DFT results

TiHfZn2N4 [I-4] / DFT (r2SCAN) / magnetic moment 0.00 μB per formula unit
K6Mg5(CO3)8 [R-3m] / r2SCAN+rVV10 / magnetic moment 0.00 μB per formula unit
IrCaSi [Pnma] / DFT (r2SCAN) / total magnetic moment 0.00 μB per formula unit
Pd2Cr [Fmmm] / WC / total magnetic moment 0.00 μB per formula unit
Ti16C5N3 [Cm] / DFT (r2SCAN) / total spin moment per formula unit 0.00 μB
HfK2As6O12 [R-3] / DFT (r2SCAN) / net magnetic moment 0.00 μB/formula unit
InBaP2N5 [P2_12_12_1] / r2SCAN+rVV10 / net moment 0.00 μB/formula unit
Nb2ScZnN5 [R3m] / DFT (r2SCAN) / total magnetic moment per formula unit 0.00 μB
FeTi2P3O12 [R-3c] / DFT (r2SCAN) / net magnetic moment 3.00 μB/formula unit
VCr2ZnO6 [P1] / r2SCAN+U / total magnetic moment 7.0 μB per formula unit
MnLaC [P4/nmm] / r2SCAN+rVV10 (remark: the magnetic order is undecided) / net magnetic moment 1.7 μB per formula unit
W2HgS4 [P-6m2] / r2SCAN+rVV10 / net magnetisation per formula unit 0.00 μ_B
ThCu2Na2S4 [C2/m] / DFT (r2SCAN) / total magnetic moment 0.00 μB per formula unit
Nb3Ta3Ce2S12 [R32] / DFT (r2SCAN) (remark: the magnetic order is undecided) / total spin moment per formula unit 0.00 μB
ZnCdO2 [P3m1] / DFT (r2SCAN) / total spin moment 0.00 μB per formula unit
Ag4TeSe5 [P-1] / DFT (r2SCAN) / total spin moment 0.00 μB/formula unit
GaTiO3 [R-3] / DFT-PBEsol (remark: another spin order may be lower) / net magnetic moment 1.00 μB/formula unit
YGeTe [P-3m1] / vdW-DF3-opt2 / magnetic moment 0.00 μB/formula unit
Y5As4S [Immm] / DFT (r2SCAN) / total magnetic moment 0.00 μB/formula unit
VCr2As2I2 [C2/m] / DFT-PBEsol (remark: another spin order may be lower) / total magnetic moment 8.84 μB/formula unit
InPb2Se2Cl [P6_3mc] / r2SCAN+rVV10 / total spin moment per formula unit 0.00 μB
ZrNaS2 [P6_3/mmc] / DFT (r2SCAN) / net moment per formula unit 0.00 μB
Ni2Nb [Immm] / DFT (r2SCAN) / total magnetic moment per formula unit 0.00 μB
TlKCs2F6 [Fm-3m] / DFT (r2SCAN) / net magnetic moment 0.00 μB/formula unit
Zr2Br3Cl [P2_1/m] / r2SCAN+rVV10 / total spin moment 0.00 μB per formula unit
CrSF [Pmmn] / r2SCAN+rVV10 (remark: the magnetic order is undecided) / magnetic moment 0.00 μB/formula unit
Co7Se8 [P3121] / DFT (r2SCAN) / net magnetisation per formula unit 0.00 μ_B
BiErCl6 [C2] / r2SCAN+rVV10 (remark: 4f moments left out) / total spin moment 0.00 μB/formula unit
CsCu3O2 [P-3m1] / r2SCAN+U / total magnetic moment per formula unit 0.00 μB
FeRb2F5 [P4/mmm] / r2SCAN+U / total spin moment 0.00 μB per formula unit
MnAgKCl6 [P312] / HISS (remark: another spin order may be lower) / total spin moment per formula unit 3.00 μB
Sn5AlCd5Ag12GdTe12Se12 [C2] / r2SCAN+rVV10 (remark: the magnetic order is undecided) / total magnetic moment 7.00 μB per formula unit